Calculations on Ce3CuSnS7 (P63) with r²SCAN yield a distance to the next valence band of its spin of 0.00 eV and a distance to the valence top of the other spin of 0.95 eV.